Calculations on hexagonal CaTe (P6$_{3}$/mmc, #194) with PBEsol yield a volume of the conventional unit cell (4 atoms) of 126.5 Å³.
Calculations on MgMo2N3 (R-3m) with r²SCAN yield a volume of the conventional unit cell (hexagonal axes) of 176.0 Å³ and a number of formula units Z of 3.
With Stillinger-Weber (force field), we obtain for rhombohedral HgCd$_{3}$S$_{3}$Te (R3m, #160) a volume of the conventional unit cell (hexagonal axes, 24 atoms) of 642.8 Å³.
With PBEsol, we obtain for rhombohedral PdIr (R$\bar{3}$m, #166) a volume of the conventional unit cell (hexagonal axes) of 171.2 Å³ and a number of formula units Z of 6.
Calculations on trigonal La$_{2}$Ir$_{6}$Zn (P$\bar{3}$m1, #164) with PET-OMAD-S (machine-learned potential) yield a volume of the conventional unit cell (9 atoms) of 163.8 Å³.
With MEAM (force field), we obtain for Fe13Mn3 (P4/mmm) a volume of the conventional unit cell (Z = 1) of 189.2 Å³.
With r²SCAN, we obtain for tetragonal AgBiOS (P4/nmm, #129) a volume of the conventional unit cell (Z = 2) of 142.9 Å³.
With r2SCAN0, we obtain for hexagonal Ba$_{3}$MgSb$_{2}$O$_{9}$ (P6$_{3}$/mmc, #194) a volume of the conventional unit cell (30 atoms) of 421.8 Å³.